formula	symmetry	case	functional	remark	result
Co4 Ni5 Rh2	P1, triclinic	-	MACE-MPA-0 (machine-learned potential)	-	Voigt–Reuss–Hill shear modulus 106.7 GPa; Hill Young's modulus E_H 274.7 GPa; maximum phonon frequency at Γ (simulation cell) 245.6 cm⁻¹; excess enthalpy over a mechanical mixture of P1̄ Rh₆Ni₅ and P1̄ Co₆Ni₅ 12.78 meV atom⁻¹; ν (Hill average) 0.287; v_L (polycrystal) 6.142 km s⁻¹
Al3 In2 Zn1	P4/mmm, tetragonal	-	r²SCAN	-	V/N 19.2 Å3/atom
Cu2MgSiSe4	Pmn21	-	r²SCAN	-	average total dielectric constant (electronic + ionic) 9.0; average polar optical phonon energy ħω_po 36 meV; mean phonon frequency 22 meV
MnGa2Se4	I-4	spins up-up-down-down	PBEsol	-	net magnetization 0.00 μ_B/atom
C₁₀H₁₀Br₄N₂Pt	C2/m, monoclinic	strained +3% in shear between [001] and [010]	RS-DDH+SOC	-	calculated E_g 2.36 eV
Sr3ZnRhO6	R-3c	(11-20) surface, ending in 2 Sr over 2 O	r²SCAN	-	isotropic surface stress f (tensile positive) 1.0 N/m
a-Ta₀.₆Hf₀.₄O₂.₃	-	-	r²SCAN+rVV10	a learned potential made the glass	vibrational specific heat (harmonic, T = 500 K) 0.335 J/(g K); vibrational specific heat (harmonic, T = 600 K) 0.347 J/(g K)
L10 TiGa	P4/mmm, tetragonal	-	r²SCAN	-	V/N 15.4 Å3/atom
alpha-manganese monosulfide	Fm3̄m, cubic	-	r²SCAN	-	number of electrons in occupied 3d states per Mn atom 5.3; DOS-weighted average of E − E_VBM over occupied Mn 3d states -2.84 eV; number of electrons in occupied 3p states per S atom 5.1; DOS-weighted average of E − E_VBM over occupied S 3p states -3.50 eV
Pb3HfTi2O9	P4mm	-	PBEsol	-	lowest Γ-point phonon frequency excluding acoustic modes (imaginary reported as negative) 30.27 cm⁻¹; mean high-frequency relative permittivity 6.849; n_∞ (orientational average) 2.617; birefringence (n_e − n_o) -0.093
Cu1 Ni1 Sn4 Sr2	Amm2, orthorhombic	-	r²SCAN	-	Sr-4d N(E_F) per eV per Sr atom 0.33; Ni-3d N(E_F) per eV per Ni atom 0.48; Cu-3d N(E_F) per eV per Cu atom 0.14; Sn-5s N(E_F) per eV per Sn atom 0.048; Sn-5p N(E_F) per eV per Sn atom 0.36
Mg2Zn2S3Se	P3m1	-1% uniaxial strain along [11-20]	r²SCAN	-	lowest Γ-point phonon frequency excluding acoustic modes (imaginary reported as negative) 42.83 cm⁻¹; mean high-frequency relative permittivity 4.737; n_∞ (orientational average) 2.176
Cd1 Ga1 Sb1 Se1(112̄0) surface	R3m, rhombohedral	19.4-Å-thick slab	PET-OMAD-S (machine-learned potential)	-	surface energy 0.40 J/m2
film of lutetium monosilicide on silicon(110), with interfacial Ir	-	-	r²SCAN	-	energy per unit interface area 0.37 J/m2
A15 Mo3Sn	Pm-3n	-	r²SCAN	-	√⟨u²⟩ per Cartesian component for Mo at 298 K 0.057 Å; √⟨u²⟩ per Cartesian component for Sn at 298 K 0.059 Å
zircon-type YAsO4	I41/amd	Cl on O's site	HSE06	-	transition level ε(+/-) measured from the VBM 3.65 eV; transition level ε(+/-) measured down from the CBM 2.46 eV
Ca1 Pt1 Si2	Cmcm, orthorhombic	-	r²SCAN	-	ħω_p (intraband, unscreened) 3.83 eV; unscreened plasma energy (minimum over polarisation directions) 2.77 eV; ħω of the lowest plasmon 16.37 eV; solar absorptance at zero transmittance 48 %; VLT (10 nm film) 35 %; bandwidth of hyperbolic dispersion 0.00 eV
Ag1 Gd1 S3 Yb1	C2/m, monoclinic	155Gd Mössbauer spectroscopy	r²SCAN	-	δ(Gd) relative to the SmPd₃ source 0.54 mm/s; quadrupolar coupling constant at the Gd nucleus -1.18 mm/s; EFG V_zz (Gd) -2.67 ×10²¹ V/m²; EFG asymmetry parameter η at the Gd site 0.56
Hf8 Pd1 Ru3	P4/mmm, tetragonal	-	r²SCAN	-	lattice constant a 3.251 Å; c-axis length 21.18 Å; density ρ 13.63 g/cm^3; mean NN distance 2.816 Å
C₁₀H₁₈CuN₆S₂	P1̄, triclinic	-	r²SCAN+rVV10	-	DOS effective mass m_d* of the conduction band 10 m_e; effective density of states in the conduction band at 300 K 8.1e+20 per cm³; energy distance to the next-lowest conduction band with the same spin orientation 0.00 eV; energy offset to the CBM of the other spin channel 0.31 eV; hole effective mass m_h* 33 m_e; hole DOS effective mass 11 m_e
Ca4 O5 Sr1	C2/m, monoclinic	-	rigid-ion Morse (force field)	-	Voigt–Reuss–Hill shear modulus 59.34 GPa; Hill Young's modulus E_H 150.4 GPa; ν (Hill average) 0.268; v_L (polycrystal) 6.993 km s⁻¹; aggregate shear-wave velocity V_S 3.939 km s⁻¹; Debye characteristic temperature from elastic data 538.3 K
F6 Mn1 Sn1 Zn1	P3̄1c, trigonal	-	r²SCAN+U	-	magnitude of the Mn quadrupole coupling constant 15.1 MHz; highest zero-field quadrupole resonance frequency of the Mn nuclei 4.53 MHz; EFG V_zz (Sn) -0.76 ×10²¹ V/m²; EFG asymmetry parameter η at the Sn site 0.00; EFG V_zz (F) -5.93 ×10²¹ V/m²; EFG asymmetry parameter η at the F site 0.48
Ca1 Mn1 O1 Se1	Pnma, orthorhombic	-	r²SCAN	-	EFG V_zz (Se) -4.43 ×10²¹ V/m²; EFG asymmetry parameter η at the Se site 0.63
Cl1 F3 Re1	P1̄, triclinic	-	r²SCAN+rVV10	-	V/N 17.0 Å3/atom